Simulation summary

With mBJ, we obtain for Cs₂AcLaS₃O [Pm, monoclinic] (remark: doubtful) a directionally averaged hole effective mass (harmonic mean) of 1.742 m0. Calculations on Pb₂I₃Br [P-3m1, trigonal] (in the Ba₂I₃Br lattice) with MN12-SX (remark: doubtful) yield a directionally averaged hole effective mass (harmonic mean) of 1.652 m0. Calculations on beta-trilithium tantalate (-1% uniaxial strain parallel to [100]) with DFT-PBEsol (remark: doubtful) yield a directionally averaged hole effective mass (harmonic mean) of 1.815 m0. Calculations on the vanadium molybdenum fluoride VMoF₆ [R-3, rhombohedral] with DFT (r2SCAN) (remark: doubtful) yield a directionally averaged hole effective mass (harmonic mean) of 5.916 m0. Calculations on the lutetium tantalum niobium oxide Lu₂TaNbO₈ [I-4, tetragonal] with DFT (LDA) yield a directionally averaged hole effective mass (harmonic mean) of 1.942 m0. Calculations on Zn₅STe₄ [Imm2, orthorhombic] with DFT (r2SCAN) yield a directionally averaged hole effective mass (harmonic mean) of 0.380 m0. With DFT (r2SCAN), we obtain for SrCa5Ir2O12 [P1] (remark: doubtful) a directionally averaged hole effective mass (harmonic mean) of 3.406 m0. Calculations on Hg₃Be₅S₇Se [P3m1, trigonal] with DFT-PBEsol yield a directionally averaged hole effective mass (harmonic mean) of 0.477 m0. Calculations on the mercury zinc sulfide HgZnS₂ [P6₃mc, hexagonal] with DFT (LDA) yield a directionally averaged hole effective mass (harmonic mean) of 0.165 m0, a Voigt–Reuss–Hill shear modulus of 23.68 GPa, a Hill Young's modulus EH of 64.10 GPa, a single-crystal elastic constant C11 of 98.98 GPa and a single-crystal elastic constant C12 of 56.72 GPa. Calculations on the lithium yttrium nickel silicide LiYNiSi [F-43m, cubic] with rSCAN yield a directionally averaged hole effective mass (harmonic mean) of 0.319 m0. With hybrid DFT (HSE06), we obtain for Cs3Tl2GaO6 [C2/m] (+1.5% biaxial strain in the (010) plane) (remark: doubtful) a directionally averaged hole effective mass (harmonic mean) of 1.560 m0. Calculations on Ga₆AlInAs₇Sb [Cm, monoclinic] (-1% uniaxial strain parallel to [001]) with DFT (r2SCAN) yield a directionally averaged hole effective mass (harmonic mean) of 0.148 m0, a strain energy of 0.908 meV per atom and a uniaxial stress (tension positive) of -1.125 GPa. With HSEsol, we obtain for C₇Cl₅N [Pc, monoclinic] (remark: doubtful) a directionally averaged hole effective mass (harmonic mean) of 3.060 m0. With DFT (LDA), we obtain for digallium pentatelluride [I4/m, tetragonal] (+3% uniaxial strain parallel to [100]) (remark: doubtful) a directionally averaged hole effective mass (harmonic mean) of 0.442 m0. With r2SCAN-L, we obtain for the cesium potassium telluride Cs₃KTe₂ [P-4m2, tetragonal] a directionally averaged hole effective mass (harmonic mean) of 2.135 m0. With DFT (r2SCAN), we obtain for the lithium lutetium scandium selenide Li₃Lu₂ScSe₆ [P-31m, trigonal] a directionally averaged hole effective mass (harmonic mean) of 0.402 m0. With DFT-PBEsol, we obtain for Al₈As₃Sb₅ [R3m, rhombohedral] (under 8 GPa) (remark: doubtful: the gap is so narrow that the bands may be inverted) a directionally averaged hole effective mass (harmonic mean) of 0.297 m0. With rev-vdW-DF2, we obtain for CaSbS₃ [R-3, rhombohedral] a directionally averaged hole effective mass (harmonic mean) of 1.790 m0. Calculations on the scandium gallium aluminum nitride ScGaAlN₃ [Imm2, orthorhombic] with DFT (r2SCAN) yield a directionally averaged hole effective mass (harmonic mean) of 0.516 m0. Calculations on Y2InAlN4 [C2/m] with DFT (r2SCAN) yield a directionally averaged hole effective mass (harmonic mean) of 0.720 m0, a Voigt–Reuss–Hill shear modulus of 88.22 GPa, a Hill Young's modulus EH of 228.2 GPa, a Voigt-Reuss-Hill Poisson ratio ν_VRH of 0.293 and a vL (polycrystal) of 6.965 km s⁻¹. Calculations on magnesium dicarbide [P4₂/mnm, tetragonal] (biaxially strained by -0.75% in the (110) plane) with DFT (r2SCAN) yield a directionally averaged hole effective mass (harmonic mean) of 1.407 m0, a strain energy of 0.991 meV per atom and a ⟨σ∥⟩ (tension positive) of -1.610 GPa. With DFT-PBEsol, we obtain for LiBTiO₄ [I-4, tetragonal] (remark: doubtful) a directionally averaged hole effective mass (harmonic mean) of 4.231 m0. Calculations on the sodium calcium lutetium hydride NaCaLuH₆ [P-6, hexagonal] ((11-20) plane strained biaxially by +1.6%, remaining dimensions unchanged) with BEEF-vdW (remark: doubtful) yield a directionally averaged hole effective mass (harmonic mean) of 1.491 m0. With hybrid DFT (HSE06), we obtain for Sn6B3O9Br2Cl [R3] a directionally averaged hole effective mass (harmonic mean) of 0.991 m0 and an enthalpy of mixing ΔH_mix from the P321 end members Sn₂BO₃Br and Sn₂BO₃Cl of 1.423 meV per atom.